AlCd<sub>2</sub>AgTe<sub>4</sub> (I-42m, tetragonal), S interstitial (S<sub>i</sub>) by the study of a defect (r2SCAN+rVV10, against HSE06's band edges) → defect's formation energy in mid-gap, under the growth that favours it 1.76 eV, interstitial's formation energy in mid-gap, from its element 0.64 eV
rhombohedral arsenic tritelluride, Cu interstitial (Cu<sub>i</sub>) by the study of a defect (r2SCAN+rVV10, against HSE06's band edges) → defect's formation energy in mid-gap, under the growth that favours it 0.73 eV, interstitial's formation energy in mid-gap, from its element 0.59 eV
ordered In<sub>0.5</sub>Al<sub>0.5</sub>N (Pna2<sub>1</sub>, orthorhombic), P interstitial (P<sub>i</sub>) by the study of a defect (r2SCAN, against HSE06's band edges) → defect's formation energy in mid-gap, under the growth that favours it 4.76 eV, interstitial's formation energy in mid-gap, from its element 3.45 eV